MnCoRuSb (space group F-43m, No. 216) was studied in r²SCAN, where its net moment equals 1.25 μB/atom.
Within r²SCAN, BaMnCuAs2 (space group I-4m2, No. 119) is found to have a net moment of 0.80 μB/atom.
Within r²SCAN, Eu2O2(SO4) (space group C2/c, No. 15) is found to have a net moment of 1.33 μB/atom.
Within r²SCAN, the (001) surface of Mn4GeS8 (space group F-43m) (9.3 Å film) is found to have a net moment of 1.21 μB/atom.
GeV3O9 (space group P4212, No. 90) was studied in r2SCAN+U, where its net moment equals 0.00 μB/atom.
Si2ON2 (space group Ima2) was studied in r²SCAN, where its net moment equals 0.00 μB/atom.
BiZnO3 (space group R3, No. 146) was studied in r²SCAN, where its net moment equals 0.00 μB/atom.
Within r2SCAN+rVV10, Nb2OTe2 (space group I4/mmm, No. 139) is found to have a net moment of 0.00 μB/atom.
Within r2SCAN+U, TlBe2NpCl8 (space group R-3, No. 148) is found to have a net moment of 0.33 μB/atom.
Co3Al2 (space group R-3m, No. 166) (+0.8% uniaxial strain along [0001]) was studied in r²SCAN, where its net moment equals 0.69 μB/atom.
Fe2CoPt (space group P4/mmm) was studied in r²SCAN, where its net moment equals 0.00 μB/atom.
Within r2SCAN+rVV10, K3Ce2MgS6 (space group C2/m) is found to have a net moment of 0.00 μB/atom.